Within r2SCAN, ScFeZn in Imma, orthorhombic is found to have an electric field gradient (EFG) Vzz at zinc nuclei of -4.74 ×10²¹ V/m², a (Vxx − Vyy)/Vzz at the Zn site of 0.47, an unsigned quadrupole coupling constant (QCC) of Zn of 14.0 MHz and a frequency of the uppermost Zn NQR line of 4.03 MHz.